Computed values

AuCuAsO₄ (space group I4̄, no. 82) by MACE-MPA-0 (machine-learned potential) -> cell volume 198.4 Å³, number of formula units Z 2
WC-type VN by AM05 -> cell volume 16.78 Å³, number of atoms in the cell 2
CsICl6 (space group R-3m) by SevenNet-l3i5 (machine-learned potential) -> cell volume (hexagonal axes, 24 atoms) 932.3 Å³
ordered InTe₀.₅S₀.₅ (space group P3m1, no. 156) by LDA -> cell volume (8 atoms) 230.1 Å³
K2NiF4-type Ca2GeO4 (space group I4/mmm) by HSE06 -> cell volume 163.0 Å³, number of formula units Z 2
GeI₂ (space group P6₃mc, no. 186) by r²SCAN+rVV10 -> cell volume (6 atoms) 213.3 Å³, volume per atom 35.55 Å³
SrO₂ (space group I4/mmm, no. 139) by r²SCAN+rVV10 -> cell volume (Z = 2) 82.27 Å³
beta-WO₃ (space group Pbcn, no. 60) by HSE06 -> cell volume (Z = 8) 441.8 Å³, volume per atom 13.81 Å³
Ga2AlN3 (space group I-4m2) by RPBE -> cell volume (12 atoms) 142.9 Å³, volume per atom 11.91 Å³
LiGe₂ (space group R3̄m, no. 166) by r²SCAN-L -> cell volume (hexagonal axes, Z = 3) 173.9 Å³
Ti₃Fe₅ (space group Im3̄m, no. 229) by EAM (force field) -> cell volume 213.3 Å³, number of formula units Z 2
Na2NiPdF6 (space group P21/c) by PBE -> cell volume (Z = 2) 256.0 Å³
Na₂Li₂TeSe (space group R3m, no. 160) by PBEsol -> cell volume (hexagonal axes, 18 atoms) 445.4 Å³
Ga2GeSb (space group P-3m1) by r²SCAN+rVV10 -> cell volume (8 atoms) 191.0 Å³
Pb₃Zn₃S₂Se₄ (space group Cm, no. 8) by PBEsol -> cell volume (24 atoms) 666.1 Å³
BiIr₂AsS₂ (space group P2₁, no. 4) by r²SCAN+rVV10 -> cell volume 215.3 Å³, number of atoms in the cell 12